First-principles data

LiLuNiSn in F-43m, no. 216; r²SCAN; enthalpy of formation -0.59 eV/atom
Ti3NbO8 in C2/m, no. 12; r²SCAN+U; enthalpy of formation -3.20 eV/atom
MgAg8 in I4/mmm, no. 139; r²SCAN; enthalpy of formation -0.05 eV/atom
Hf3Ag5 in P4/mmm, no. 123; r²SCAN; enthalpy of formation 0.00 eV/atom
Tl4PbTe3 in I4/mcm; OFR2; enthalpy of formation -0.36 eV/atom
Hf2STe3 in P-3m1, no. 164; DFT-LDA (remark: doubtful: it includes the strain energy of another functional's geometry); enthalpy of formation -1.00 eV/atom
CuInSeS in P-4, no. 81, SL with (m, n) = (2, 2); r²SCAN; enthalpy of formation -0.60 eV/atom
AgCuHgSiSe4 in I-4, no. 82; r²SCAN; enthalpy of formation -0.33 eV/atom
HfTiCr4 in F-43m, no. 216, SL with (m, n) = (1, 1); RPA@r²SCAN; enthalpy of formation -0.11 eV/atom
Ti2Ni3Pd3 in C222, no. 21; HSE; enthalpy of formation -0.51 eV/atom
V10CrMo in C2/m; HSE (remark: doubtful: it relaxed to a cell whose proportions differ from the given one's by over 8%); enthalpy of formation 0.03 eV/atom
Mg5AgAu3 in P63/mcm, no. 193; r²SCAN; enthalpy of formation -0.48 eV/atom
Ce2Co2SnGeH2 in P4mm, no. 99; RPA@r²SCAN (remark: doubtful: it includes the strain energy of another functional's geometry); enthalpy of formation -0.54 eV/atom
CuHg(SeO3)2 in P21/c, no. 14; BEEF-vdW; enthalpy of formation -0.62 eV/atom
LiLa2RuO6 in P21/c; r²SCAN; enthalpy of formation -2.71 eV/atom
Li3B2C6 in Fmm2; GGA-PBEsol; enthalpy of formation -0.21 eV/atom